First-principles data

Task: estimate the GAM result for Ca2ScAg3 [P4/mmm].
Answer: conventional cell volume (Z = 1) 152.8 Å³

Q: What does rev-vdW-DF2 give for ordered SnS0.125Se0.875 [Cm]?
A: The unit cell volume is 862.0 Å³ and the number of atoms in the cell is 32.

Q: What does DFT-LDA give for Hg2Ga3AlIn2 [Immm]?
A: The unit cell volume is 327.7 Å³, the number of formula units Z is 2 and the volume per atom is 20.48 Å³.

Q: What does DFT (PBEsol) give for VMo3 [Cmmm]?
A: The volume of the conventional unit cell (8 atoms) is 118.1 Å³.

Q: What does r²SCAN+rVV10 give for UReO6 [P21/c]?
A: The cell volume V (32 atoms) is 496.6 Å³.

Task: estimate the r2SCAN meta-GGA result for Nb4CoSi [P4/mcc].
Answer: cell volume 191.2 Å³ and number of formula units Z 2

Q: What does HSEsol give for CsK2Zn3As3 [Cm]?
A: The unit cell volume (Z = 2) is 493.9 Å³ and the volume per atom is 27.44 Å³.

Q: What does PET-MAD-S 1.6 (machine-learned potential) give for BaCdBiF [P4/nmm]?
A: The volume of the unit cell is 215.8 Å³ and the number of formula units Z is 2.